According to DFT (r2SCAN), Pd2Cu5Zn (space group Pbam) has an unscreened Drude plasma energy of 5.97 eV, a lowest of the three principal unscreened plasma energies of 5.90 eV, a plasmonic FOM (−Re ε/Im ε) at 633 nm of 0.91, an αs (opaque sample) of 30 %, a luminous transmittance of a 10 nm thick film of 30 % and a spectral extent of optical hyperbolicity of 0.00 eV.
At the DFT (r2SCAN) level, Y2PdZn2 (space group C2/m) shows an unscreened Drude plasma energy of 3.28 eV, a lowest of the three principal unscreened plasma energies of 2.21 eV, a lowest plasmon energy ħω_pl of 12.61 eV, a plasmonic FOM (−Re ε/Im ε) at 633 nm of 0.86, an αs (opaque sample) of 35 % and a luminous transmittance of a 10 nm thick film of 38 %.
According to DFT (r2SCAN), Zr6Ru5Zn (space group Immm) has an unscreened Drude plasma energy of 3.25 eV, a lowest of the three principal unscreened plasma energies of 3.00 eV, a lowest plasmon energy ħω_pl of 12.86 eV, an αs (opaque sample) of 44 %, a luminous transmittance of a 10 nm thick film of 22 % and a spectral extent of optical hyperbolicity of 0.00 eV.
According to DFT (r2SCAN), ScTi2Ta (space group P4/mmm) has an unscreened Drude plasma energy of 2.95 eV, a lowest plasmon energy ħω_pl of 13.08 eV, an αs (opaque sample) of 44 %, a luminous transmittance of a 10 nm thick film of 26 %, a spectral extent of optical hyperbolicity of 0.00 eV and a ⟨ε2^inter⟩ (800–2500 nm) of 42.
At the DFT (r2SCAN) level, Sc2TaFe (space group P4mm) shows an unscreened Drude plasma energy of 2.94 eV, a lowest of the three principal unscreened plasma energies of 2.18 eV, a lowest plasmon energy ħω_pl of 14.78 eV, a plasmonic FOM (−Re ε/Im ε) at 633 nm of 0.05, an αs (opaque sample) of 43 % and a luminous transmittance of a 10 nm thick film of 27 %.
According to DFT (r2SCAN), Ni2Ir (space group I4/mmm) has an unscreened Drude plasma energy of 6.78 eV, a lowest of the three principal unscreened plasma energies of 5.11 eV, a lowest plasmon energy ħω_pl of 23.02 eV, a plasmonic FOM (−Re ε/Im ε) at 633 nm of 0.64, an αs (opaque sample) of 26 % and a luminous transmittance of a 10 nm thick film of 16 %.
According to DFT (r2SCAN), La3Pd3Al (space group Cmcm) has an unscreened Drude plasma energy of 2.84 eV, a lowest of the three principal unscreened plasma energies of 2.17 eV, a lowest plasmon energy ħω_pl of 11.11 eV, a plasmonic FOM (−Re ε/Im ε) at 633 nm of 0.52, an αs (opaque sample) of 39 % and a luminous transmittance of a 10 nm thick film of 35 %.
At the DFT (r2SCAN) level, SrPdPtIn2 (space group P4/nmm) shows an unscreened Drude plasma energy of 4.77 eV, a lowest of the three principal unscreened plasma energies of 3.57 eV, a lowest plasmon energy ħω_pl of 10.56 eV, a plasmonic FOM (−Re ε/Im ε) at 633 nm of 0.83, an αs (opaque sample) of 32 % and a luminous transmittance of a 10 nm thick film of 39 %.
At the DFT (r2SCAN) level, Ru2IrGa3 (space group P4/mmm) shows an unscreened Drude plasma energy of 6.54 eV, a lowest of the three principal unscreened plasma energies of 5.98 eV, a lowest plasmon energy ħω_pl of 19.68 eV, an αs (opaque sample) of 41 %, a luminous transmittance of a 10 nm thick film of 39 % and a spectral extent of optical hyperbolicity of 0.00 eV.
According to DFT (r2SCAN), NbNi2Zn (space group Fm-3m) has an unscreened Drude plasma energy of 4.10 eV, a lowest plasmon energy ħω_pl of 15.51 eV, an αs (opaque sample) of 45 %, a luminous transmittance of a 10 nm thick film of 17 % and a ⟨ε2^inter⟩ (800–2500 nm) of 28.
According to DFT (r2SCAN), CoRuZnSn (space group F-43m) has an unscreened Drude plasma energy of 4.62 eV, a lowest plasmon energy ħω_pl of 18.87 eV, a plasmonic FOM (−Re ε/Im ε) at 633 nm of 0.28, an αs (opaque sample) of 42 %, a luminous transmittance of a 10 nm thick film of 31 % and a ⟨ε2^inter⟩ (800–2500 nm) of 32.
At the DFT (r2SCAN) level, Ca2ZnAl (space group P4/mmm) shows an unscreened Drude plasma energy of 4.57 eV, a lowest of the three principal unscreened plasma energies of 3.82 eV, a lowest plasmon energy ħω_pl of 11.63 eV, a plasmonic FOM (−Re ε/Im ε) at 633 nm of 0.24, an αs (opaque sample) of 34 % and a luminous transmittance of a 10 nm thick film of 31 %.
At the DFT (r2SCAN) level, Ca2Pt2Si (space group C2/c) shows an unscreened Drude plasma energy of 3.77 eV, a lowest of the three principal unscreened plasma energies of 2.05 eV, a lowest plasmon energy ħω_pl of 13.05 eV, an αs (opaque sample) of 48 % and a spectral extent of optical hyperbolicity of 0.00 eV.
According to r2SCAN+rVV10, Sr2Pd3Bi4 (space group I4/mmm) has an unscreened Drude plasma energy of 3.65 eV, a lowest of the three principal unscreened plasma energies of 1.07 eV, a lowest plasmon energy ħω_pl of 11.68 eV, a plasmonic FOM (−Re ε/Im ε) at 633 nm of 0.65, an αs (opaque sample) of 41 % and a luminous transmittance of a 10 nm thick film of 50 %.
According to DFT (r2SCAN), Zr3PN6 (space group Cmc21) has an unscreened Drude plasma energy of 2.43 eV, a lowest of the three principal unscreened plasma energies of 0.57 eV, a lowest plasmon energy ħω_pl of 13.37 eV, an αs (opaque sample) of 71 %, a luminous transmittance of a 10 nm thick film of 78 % and a spectral extent of optical hyperbolicity of 1.06 eV.
At the DFT (r2SCAN) level, HfCuAu (space group P4/mmm) shows an unscreened Drude plasma energy of 3.15 eV, a lowest of the three principal unscreened plasma energies of 2.44 eV, a lowest plasmon energy ħω_pl of 11.51 eV, an αs (opaque sample) of 48 %, a luminous transmittance of a 10 nm thick film of 23 % and a spectral extent of optical hyperbolicity of 0.00 eV.
At the DFT (r2SCAN) level, Sc2TiIr5B2 (space group P4/mbm) shows an unscreened Drude plasma energy of 3.46 eV, a lowest of the three principal unscreened plasma energies of 0.86 eV, a lowest plasmon energy ħω_pl of 21.55 eV, an αs (opaque sample) of 47 %, a luminous transmittance of a 10 nm thick film of 19 % and a spectral extent of optical hyperbolicity of 0.56 eV.
According to DFT (r2SCAN), BaPt2Ge (space group Pmmn) has an unscreened Drude plasma energy of 3.86 eV, a lowest of the three principal unscreened plasma energies of 1.45 eV, a lowest plasmon energy ħω_pl of 11.29 eV, a plasmonic FOM (−Re ε/Im ε) at 633 nm of 0.21 and an αs (opaque sample) of 48 %.
At the DFT (r2SCAN) level, Mg2Ni12Si7 (space group P-6) shows an unscreened Drude plasma energy of 2.74 eV, a lowest plasmon energy ħω_pl of 18.94 eV, a plasmonic FOM (−Re ε/Im ε) at 633 nm of 0.19, an αs (opaque sample) of 40 %, a luminous transmittance of a 10 nm thick film of 26 % and a spectral extent of optical hyperbolicity of 0.00 eV.
According to r2SCAN+rVV10, LaY2Se4 (space group Cmcm) has an unscreened Drude plasma energy of 2.29 eV, a lowest of the three principal unscreened plasma energies of 1.44 eV, a lowest plasmon energy ħω_pl of 16.27 eV, an αs (opaque sample) of 74 %, a luminous transmittance of a 10 nm thick film of 85 % and a spectral extent of optical hyperbolicity of 0.16 eV.
At the DFT (r2SCAN) level, Zr4PtAu (space group P4/mcc) shows an unscreened Drude plasma energy of 2.48 eV, a lowest of the three principal unscreened plasma energies of 2.20 eV, a lowest plasmon energy ħω_pl of 14.80 eV, a plasmonic FOM (−Re ε/Im ε) at 633 nm of 0.36, an αs (opaque sample) of 36 % and a luminous transmittance of a 10 nm thick film of 25 %.
According to DFT (r2SCAN), Sr2Pd2Cu (space group C2/c) has an unscreened Drude plasma energy of 3.44 eV, a lowest of the three principal unscreened plasma energies of 3.12 eV, a lowest plasmon energy ħω_pl of 7.10 eV, a plasmonic FOM (−Re ε/Im ε) at 633 nm of 0.17, an αs (opaque sample) of 47 % and a luminous transmittance of a 10 nm thick film of 39 %.
According to DFT (r2SCAN), MnCuZnGa (space group F-43m) has an unscreened Drude plasma energy of 6.88 eV, a lowest plasmon energy ħω_pl of 14.16 eV, an αs (opaque sample) of 38 %, a luminous transmittance of a 10 nm thick film of 29 % and a ⟨ε2^inter⟩ (800–2500 nm) of 14.
According to DFT (r2SCAN), CaRuSb (space group P4/nmm) has an unscreened Drude plasma energy of 2.89 eV, a lowest of the three principal unscreened plasma energies of 2.19 eV, a lowest plasmon energy ħω_pl of 0.64 eV, an energy width of the transparent range above the plasmon of 0.00 eV, an αs (opaque sample) of 55 % and a luminous transmittance of a 10 nm thick film of 29 %.
At the r2SCAN+U level, NaCu3F6 (space group Cmmm) shows an unscreened Drude plasma energy of 1.15 eV, a lowest of the three principal unscreened plasma energies of 0.90 eV, a lowest plasmon energy ħω_pl of 1.03 eV, an energy width of the transparent range above the plasmon of 4.46 eV, an αs (opaque sample) of 90 % and a luminous transmittance of a 10 nm thick film of 93 %.
At the DFT (r2SCAN) level, ordered Zr0.5Ti0.5Fe (space group P4/mmm) shows an unscreened Drude plasma energy of 5.51 eV, a lowest plasmon energy ħω_pl of 15.39 eV, an αs (opaque sample) of 42 %, a luminous transmittance of a 10 nm thick film of 23 %, a spectral extent of optical hyperbolicity of 0.00 eV and a ⟨ε2^inter⟩ (800–2500 nm) of 23.
At the DFT (r2SCAN) level, ThOs2Ge2 (space group I4/mmm) shows an unscreened Drude plasma energy of 4.20 eV, a lowest of the three principal unscreened plasma energies of 3.21 eV, a lowest plasmon energy ħω_pl of 16.77 eV, an αs (opaque sample) of 53 %, a luminous transmittance of a 10 nm thick film of 31 % and a spectral extent of optical hyperbolicity of 0.00 eV.
According to DFT (r2SCAN), Y2Pt3CuSn4 (space group P-4m2) has an unscreened Drude plasma energy of 5.08 eV, a lowest of the three principal unscreened plasma energies of 4.91 eV, a lowest plasmon energy ħω_pl of 13.81 eV, an αs (opaque sample) of 43 %, a luminous transmittance of a 10 nm thick film of 32 % and a spectral extent of optical hyperbolicity of 0.00 eV.
At the DFT (r2SCAN) level, Nb5WMn4 (space group P4/mmm) shows an unscreened Drude plasma energy of 4.87 eV, a lowest of the three principal unscreened plasma energies of 4.28 eV, a lowest plasmon energy ħω_pl of 21.56 eV, an αs (opaque sample) of 38 %, a luminous transmittance of a 10 nm thick film of 11 % and a spectral extent of optical hyperbolicity of 0.00 eV.
At the DFT (r2SCAN) level, ScTiCuZn (space group F-43m) shows an unscreened Drude plasma energy of 4.46 eV, a lowest plasmon energy ħω_pl of 14.00 eV, a plasmonic FOM (−Re ε/Im ε) at 633 nm of 0.40, an αs (opaque sample) of 44 %, a luminous transmittance of a 10 nm thick film of 49 % and a ⟨ε2^inter⟩ (800–2500 nm) of 30.
According to DFT (r2SCAN), Au3Sn4As (space group Cmmm) has an unscreened Drude plasma energy of 6.53 eV, a lowest of the three principal unscreened plasma energies of 6.20 eV, a lowest plasmon energy ħω_pl of 11.30 eV, a plasmonic FOM (−Re ε/Im ε) at 633 nm of 1.4, an αs (opaque sample) of 17 % and a luminous transmittance of a 10 nm thick film of 14 %.
According to DFT (r2SCAN), YAu6Sn (space group C2/m) has an unscreened Drude plasma energy of 4.28 eV, a lowest of the three principal unscreened plasma energies of 3.76 eV, a lowest plasmon energy ħω_pl of 11.23 eV, a plasmonic FOM (−Re ε/Im ε) at 633 nm of 0.67, an αs (opaque sample) of 31 % and a luminous transmittance of a 10 nm thick film of 21 %.